Simulation summary

At the r2SCAN level, L10 NiPt shows a volume per atom of 13.1 Å³ per atom.
According to HSE06, a Ho-on-Cd substitution in AgCuCdSiS4 in I-4, no. 82 (remark: 4f levels left out) has a trap level Et − Ev (+/0) of 2.08 eV and a trap depth Ec − Et (+/0) of 0.03 eV.
At the HSE06 level, Mg on Al's site in amorphous HfAl2O5 (remark: this method missed its lab check; a learned potential made the glass) shows a std. dev. over sites, vertical level vs. VBM, 0 → -1 of 0.33 eV.
At the r2SCAN level, LiBa5GaN3F5 in Pnma shows a per-atom electron population of the occupied N(2p) states of 4.5, an occupied N 2p band center relative to the valence band maximum of -1.11 eV, a per-atom electron population of the occupied F(2p) states of 5.7 and an occupied F 2p band center relative to the valence band maximum of -5.54 eV.
At the PBE0 level, Fe7C3 in Pnma, no. 62 (remark: it relaxed far from the starting structure) shows an enthalpy of formation of 0.34 eV atom⁻¹.
According to r2SCAN, FeCuC in P21/m has a volume per atom of 11.1 Å³ per atom.
According to r2SCAN, VNi2Pt in I4/mmm, no. 139 has a nearest-neighbour Ni–Ni distance of 2.58 Å and a shortest V–Pt bond length of 2.58 Å.
At the r2SCAN level, Zr3Ni4Ge4 in Immm, no. 71 shows a ⟨q_Bader⟩(Zr) of 1.59 e, a ⟨q_Bader⟩(Ni) of -0.42 e and a ⟨q_Bader⟩(Ge) of -0.78 e.
At the r2SCAN level, Ho2Ni12As7 in P-6, no. 174 shows a DOS(EF) of 0.52 per eV per atom.
At the r2SCAN level, CaNbGe3 in P63/mmc, no. 194 shows a DOS(EF) of 0.25 per eV per atom.
According to HSE06, Ag2B2Te3Se in C2 has a computed energy band gap of 1.82 eV.
At the r2SCAN+rVV10 with HSE06 band edges level, a native Se interstitial in Zr2SeS3 in C2/m, no. 12 (remark: further charges may be stable) shows a ZPL (h⁺ capture at q = -2) of 0.77 eV and a classical hole capture barrier from the configuration coordinate diagram (initial charge -2) of 0.07 eV.
According to r2SCAN, CaRuIr2Ga4 in R-3m, no. 166 has a ⟨q_Bader⟩(Ca) of 1.42 e, a ⟨q_Bader⟩(Ru) of -0.47 e, a ⟨q_Bader⟩(Ir) of -1.32 e and a ⟨q_Bader⟩(Ga) of 0.42 e.
At the r2SCAN level, Na3Mn2InS6 in P-1 shows a Curie-Weiss temperature θCW of -137 K.
At the r2SCAN level, Ba2PN3 in P-1, no. 2 (at T = 600 K) shows a phonon thermal conductivity (κph) of 1.1 W/mK, a kL (no isotope scattering) of 1.1 W/mK, a lattice thermal conductivity at a crystallite size of 100 nm of 1.0 W/mK, a thermal diffusivity α (lattice only) of 0.51 mm²/s, a volumetric heat capacity at constant volume of 2.19 MJ/(m³ K) and a heat-capacity-weighted relative anharmonic linewidth (% of phonon frequency) of 6.8.
At the r2SCAN+rVV10 level, C13H8AuN3S2 in C2 shows a conduction-band effective mass at 8° from the normal to the (001) plane of 5.9 m₀, an effective mass of electrons along the crystallographic b axis of 9.9 m₀ and an electron effective mass along a direction 8° from [100] of 45 m₀.
At the r2SCAN+SOC level, TiV2MoO6 in R3 (-2.4% biaxial strain in the (11-20) plane) (remark: doubtful) shows a largest single-site spin moment (m_max) of 2.059 Bohr magnetons and a highest atom-resolved orbital moment mL in absolute value of 0.047 Bohr magnetons.
According to r2SCAN, an O-on-F substitution complexed with a native F interstitial in fluorite CaF2 (remark: O_F–F_i(+2) has rearranged away from the named sites; O_F–F_i(+1) has rearranged away from the named sites) has a trap level Et − Ev (2+/+) of -0.80 eV.
At the r2SCAN+rVV10 level, Cs2RbAg3P2 in R-3m, no. 166 shows a per-atom electron population of the occupied Cs(5p) states of 6.0, an occupied Cs 5p band center relative to the valence band maximum of -8.86 eV, a per-atom electron population of the occupied Rb(4p) states of 6.0, an occupied Rb 4p band center relative to the valence band maximum of -12.39 eV, a per-atom electron population of the occupied Ag(4d) states of 9.8 and an occupied Ag 4d band center relative to the valence band maximum of -3.86 eV.
At the r2SCAN level, alpha-Zr shows a total magnetic moment per atom of 0.00 μB/atom.
According to r2SCAN, Y3NiSn5 in P-62m, no. 189 has a DOS(EF) of 0.63 per eV per atom.
At the r2SCAN with HSE06 band edges level, a N-on-S substitution in Y2ZnS4 in Pnma, no. 62 (crystallographic site 4c, frac. coords. [0.41, 0.25, 0.27]) shows an E_ZPL (electron capture, initial charge 0) of 3.00 eV, a reorganisation energy λ for electron capture by a centre of charge 0 of 0.61 eV, an average phonon energy ⟨ħω⟩ for electron trapping at a defect of charge 0 of 33 meV, a lower bound on the Huang–Rhys factor S for electron capture in charge state 0 of 18.6, a classical energy barrier to non-radiative electron capture by the defect in charge state 0 of 2.38 eV and a peak emission energy Eem for electron capture at charge 0 (if radiative) of 2.40 eV.
At the BEEF-vdW level, KSnH in P21/m, no. 11 shows a volume per atom of 29.5 Å³ per atom.
At the r2SCAN + spin-orbit coupling level, AgCd2InSe4 in I-42m, no. 121 (remark: The undoped crystal's own electrons and holes change the coefficient by 10 μV/K or more up to 10¹⁹ per cm³ at 900 K, and the second set's often at heavier doping and lower temperature too. Those values hang on the gap, and on giving electrons and holes the same relaxation time. r2SCAN usually makes a gap too narrow. HSE06 gives these bands a gap of 1.13 eV) shows an intrinsic thermopower at 600 K with a scattering rate proportional to the density of states of -518 μV/K and an intrinsic thermopower at 900 K with a scattering rate proportional to the density of states of -331 μV/K.
At the HSE12s level, the (100) facet of W7Mo5 in C2/m, no. 12 (thickness t = 13.3 Å) shows a N(E) within ~0.2 eV of EF of 0.500 states/eV per atom.
According to r2SCAN, Y3GePo2 in P-3m1 has a ρ of 7.01 g/cm³, a formation energy ΔEcp relative to the most competing phases of 16 meV/atom, a cohesion energy of 4.68 eV atom⁻¹ and a density of states at the Fermi level of 0.36 per eV per atom.
At the TM level, PdAuAl2 in P-3m1 shows a volume per atom of 17.2 Å³ per atom.
According to r2SCAN + spin-orbit coupling, SrYCuTe2S in Cmcm (remark: The undoped crystal's own electrons and holes change the coefficient by 10 μV/K or more up to 10¹⁸ per cm³ at 900 K, and the second set's often at heavier doping and lower temperature too. Those values hang on the gap, and on giving electrons and holes the same relaxation time. r2SCAN usually makes a gap too narrow. HSE06 gives these bands a gap of 1.04 eV) has an intrinsic a-axis thermopower at 600 K of -15 μV/K, an intrinsic a-axis thermopower at 900 K of -36 μV/K, a thermopower S (undoped, b direction, 600 K) of 44 μV/K, a thermopower S (undoped, b direction, 900 K) of 46 μV/K, an undoped c-axis Seebeck coefficient at 600 K of -408 μV/K and an undoped c-axis Seebeck coefficient at 900 K of -351 μV/K.
At the r2SCAN level, RuPdP in P4/nmm, no. 129 (in the CoPdP lattice) shows a computed energy band gap of 0.00 eV.
At the r2SCAN level, Sc8P3Te4Se in R-3m, no. 166 shows a lightness in the CIE L*a*b* color space of 63, a redness (a*) of 3, a b* of 3 and a C*ab of 4.
According to r2SCAN, MgGa2Al6 in C2/m, no. 12 has a DOS(EF) of 0.35 per eV per atom.
At the r2SCAN + spin-orbit coupling level, HfTi3Mn2 in P4/mmm, no. 123 shows a m_orb(Hf) for M ∥ a of -0.010 Bohr magnetons.